Calculated properties

Compound; Symmetry; System; Theory; Result
K2CuC2O6; Fdd2; -; r²SCAN; longest distance from O to its first shell of neighbours 1.308 Å
PbC2O4; C2/c; (010) in-plane biaxial strain of -0.8%; r²SCAN+rVV10; "longest distance from O to its first shell of neighbours 1.266 Å; strain normal to the (010) plane 0.840 %"